Simulation summary

1. Ta16CuS4 (P-42m): r2SCAN E_form -0.34 eV/atom
2. Rb2KRhCl6(11-20) (P-3m1, trigonal), thickness t = 10.5 Å: r2SCAN+rVV10+SOC theoretical energy band gap 1.61 eV
3. Y4SiTe3 (P2/c, monoclinic): r2SCAN+rVV10 Drude plasma frequency 3.15 eV, root-mean-square Fermi velocity 5.40 ×10⁵ m/s, product of electrical resistivity ρ and carrier mean free path λ 28.3 ×10⁻¹⁶ Ω m², ω_p,min 2.64 eV, maximum plasma frequency 3.84 eV, best-axis ρλ 20.1 ×10⁻¹⁶ Ω m²
4. Ti4CuGaN2 (P-6m2): r2SCAN Ti 3d PDOS at E_F (states/eV/Ti atom) 0.85, Cu 3d PDOS at E_F (states/eV/Cu atom) 0.22, Ga 4s PDOS at E_F (states/eV/Ga atom) 0.011, Ga 4p PDOS at E_F (states/eV/Ga atom) 0.13, N 2p PDOS at E_F (states/eV/N atom) 0.055
5. Mn2AlZn (P4/mmm, tetragonal): PET-OMat-S (machine-learned potential) elastic constant C11 235.7 GPa, elastic constant C12 4.34 GPa, elastic constant C13 113.9 GPa, elastic constant C33 137.3 GPa, elastic constant C44 110.6 GPa
6. HfNbSe3Te (P3m1, trigonal): HSE06 (remark: doubtful: it includes the strain energy of another functional's geometry) E_form -1.09 eV/atom
7. zinc-blende AlP (F-43m): r2SCAN, quasi-harmonic to first order mean linear thermal expansion coefficient at room temperature from r2SCAN 3.5 10⁻⁶/K, linear thermal expansivity α averaged from 300 K to 1000 K using the r2SCAN meta-GGA 4.5 10⁻⁶/K, average Grüneisen parameter at room temperature (r2SCAN) 0.56, α_V B_T (300 K, r²SCAN) 0.93 MPa/K, r2SCAN a-axis CTE at room temperature 3.5 10⁻⁶/K, linear thermal expansion coefficient along the b axis at room temperature (r2SCAN) 3.5 10⁻⁶/K; vs experiment: linear thermal expansion coefficient 4.5 10⁻⁶/K (zinc blende), linear thermal expansion coefficient 4.5 10⁻⁶/K (300 K)
8. BaCd2P2 (P-3m1): r2SCAN and r2SCAN+rVV10 wavenumber of the highest-lying longitudinal polar phonon 284 cm⁻¹